Mg2Sb in P4/nmm was studied in r2SCAN, where its Sb 5s orbital occupancy per atom equals 1.8, its mean energy of the filled antimony 5s states measured from the Fermi level equals -10.40 eV, its Sb 5p orbital occupancy per atom equals 4.7 and its mean energy of the filled antimony 5p states measured from the Fermi level equals -3.73 eV. Within r²SCAN+rVV10, C2H8Co2O8P2 in P21/c is found to have a G of 18.3 GPa, a Young's modulus of elasticity of 49.3 GPa, a negative ratio of transverse to axial strain of 0.35, a ρ of 2.82 g/cm3, a B of 47.2 GPa and a universal anisotropy factor AU of 6.5. TlRuO4 in P21/c was studied in HSE06, where its computed bandgap equals 1.76 eV. RhAgS2 in P63/mmc was studied in HSE06, where its computed lowest direct bandgap equals 1.99 eV and its computed SOC-corrected band gap equals 1.61 eV. a Rh contact to β-Ga2O3(100) was studied in r²SCAN with HSE06 band edges (remark: this method failed its lab check), where its Schottky barrier to the conduction band equals 0.66 eV and its Schottky barrier to the valence band equals 3.52 eV. Within r²SCAN+U with the gap of HSE06, with independent particles, zircon-type scandium vanadate in I41/amd is found to have a film k at 248 nm of 0.25 and an optical constant n of the film at a wavelength of 248 nm of 3.08. Sn2Ni9Ge in P4/mmm was studied in r2SCAN, where its DOS at EF equals 0.46 per eV per atom. wurtzite-derived orthorhombic zinc tin nitride in Pna21 was studied in Boltzmann equation in the hybrid HSE06, where its wave-like tunneling fraction of κL at 300 K from the Boltzmann transport equation with HSE06 equals 0.55 %, its lattice thermal conductivity anisotropy ratio κ_max/κ_min at 300 K (BTE, HSE06) equals 1.08, its LTC in the most thermally resistive direction at 300 K from the phonon Boltzmann equation at the HSE06 level equals 44.31 W/m·K, its average phonon linewidth as a percentage of frequency at 300 K from a BTE calculation at the HSE06 level equals 0.43 % and its directionally averaged HSE06 κL at 300 K equals 46.0 W/m·K. PdPt3Ga in Cmcm was studied in r2SCAN, where its DOS at EF equals 0.71 per eV per atom. K2SnAs2Se6 in P-3 was studied in r²SCAN+rVV10, where its G equals 14.8 GPa, its Young's modulus of elasticity equals 38.0 GPa, its negative ratio of transverse to axial strain equals 0.28, its ρ equals 4.32 g/cm3, its B equals 26.9 GPa and its universal anisotropy factor AU equals 0.80. Within HSE06, HgAg2TlF8 in F222 is found to have a largest absolute integrated magnetization in any Ag atomic sphere of 0.61 μ_B. Cu4CdCaO6 in Pmm2 was studied in HSE06, where its ΔHf equals -0.94 eV atom⁻¹.